First-principles data

1. CuNiMoO5 (C2/c, #15): r2SCAN net magnetic moment μ 0.00 Bohr magnetons per atom
2. Fe3PO7 (R3m), on the lattice of Ni3PO7: PBEsol net magnetic moment μ 0.66 Bohr magnetons per atom
3. Cu3Se4 (Amm2): r²SCAN+rVV10 net magnetic moment μ 0.00 Bohr magnetons per atom
4. Fe2Pt (Cmmm): PBEsol net magnetic moment μ 1.89 Bohr magnetons per atom
5. V2FePd5 (I4/mmm, #139): PBEsol+SOC net magnetic moment μ 0.47 Bohr magnetons per atom
6. Zr5Co (Cm): r2SCAN net magnetic moment μ 0.00 Bohr magnetons per atom
7. La2MnAlO6 (P4/mmm, #123): r²SCAN+U net magnetic moment μ 0.00 Bohr magnetons per atom
8. TiMoHfO9 (P4mm, #99): r²SCAN+rVV10 net magnetic moment μ 0.33 Bohr magnetons per atom
9. Ca3CoO (Pm-3m, #221), ↑↑↓ spin order: r2SCAN net magnetic moment μ 0.07 Bohr magnetons per atom
10. K3NpV2Se6 (C2/m, #12): r²SCAN+rVV10 net magnetic moment μ 0.67 Bohr magnetons per atom
11. Na2NpO3 (C2/m, #12): r2SCAN net magnetic moment μ 0.00 Bohr magnetons per atom
12. Ba2Mg4CoPt (Amm2), 1 + 1 superlattice: HSE06 net magnetic moment μ 0.21 Bohr magnetons per atom
13. W5Be4B2 (I4/mmm, #139): r2SCAN net magnetic moment μ 0.00 Bohr magnetons per atom
14. Ca2Cu5O7 (P2/m, #10): r²SCAN+U+rVV10 net magnetic moment μ 0.00 Bohr magnetons per atom
15. Na2Cu2HfS4 (C2/m, #12): r²SCAN+rVV10 net magnetic moment μ 0.00 Bohr magnetons per atom
16. Ca2CoAlO5 (P2_1/c, #14): r²SCAN+U net magnetic moment μ 0.00 Bohr magnetons per atom
17. ScAlTiO5 (C2/c, #15): r2SCAN net magnetic moment μ 0.00 Bohr magnetons per atom
18. pyrite-type lead dioxide: r2SCAN net magnetic moment μ 0.00 Bohr magnetons per atom
19. Mg4Cu (I4/m, #87): r2SCAN net magnetic moment μ 0.00 Bohr magnetons per atom
20. Ru7Co (11-20) surface (P-6m2, #187), 6.7 Å thick film: LDA net magnetic moment μ 0.14 Bohr magnetons per atom
21. jamesonite Pb4FeSb6S14: PBEsol net magnetic moment μ 0.00 Bohr magnetons per atom
22. Ac3Al2TiO9 (C2/m, #12): r²SCAN+U net magnetic moment μ 0.00 Bohr magnetons per atom
23. RbGdO2 (11-20) surface (R-3m, #166), 5.3 Å thick film: HISS net magnetic moment μ 1.75 Bohr magnetons per atom
24. BaBiPtO6 (P312, #149): r2SCAN net magnetic moment μ 0.11 Bohr magnetons per atom